Within r²SCAN, TlNdC4N4 (P4/nbm) (remark: 4f moments left out) is found to have a net magnetic moment of 0.00 μB per formula unit.

Within r²SCAN, AuBaSb2 (P2_1/m) is found to have a net magnetic moment of 0.00 μB per formula unit.

Within r²SCAN, RhSrO3 (I4/mcm) is found to have a net magnetic moment of 1.02 μB per formula unit.

Within BEEF-vdW, RuCuF6 (P-31c) (remark: another spin order may be lower) is found to have a net magnetic moment of 3.00 μB per formula unit.

Within r²SCAN, 3C-barium ruthenate is found to have a net magnetic moment of 2.31 μB per formula unit.

Within PBEsol+U+SOC, TmSb (Fm-3m) (remark: other calculations of this phase find no net moment) is found to have a net magnetic moment of 1.70 μB per formula unit.

ReMoTe4 (P-6m2) was studied in r²SCAN (remark: another spin order may be lower), where its net magnetic moment equals 0.99 μB per formula unit.

Pt3CoFe2 (P2/m) was studied in WC (remark: another spin order may be lower), where its net magnetic moment equals 9.00 μB per formula unit.

Co3Ni2Pt (P4/mmm) was studied in PBEsol (remark: another spin order may be lower), where its net magnetic moment equals 6.75 μB per formula unit.

Within r²SCAN, Li4ScHf2N5 (P21/c) is found to have a net magnetic moment of 0.00 μB per formula unit.

Within r²SCAN, KCuPO4 (Cmce) is found to have a net magnetic moment of 0.00 μB per formula unit.

Within r²SCAN, BiBaCsTeO6 (P4/nmm) is found to have a net magnetic moment of 0.00 μB per formula unit.

Within EV93, VHf2S3Te3 (P3m1) (remark: another spin order may be lower) is found to have a net magnetic moment of 1.27 μB per formula unit.

Within r²SCAN, TcMoLi2O6 (R3) is found to have a net magnetic moment of 0.00 μB per formula unit.

Within mBJ, Ga2MnSO3 (P1) (remark: not the ground state) is found to have a net magnetic moment of 5.00 μB per formula unit.

Mn4NaSbO7 (Cmc2_1) was studied in r²SCAN, where its net magnetic moment equals 0.00 μB per formula unit.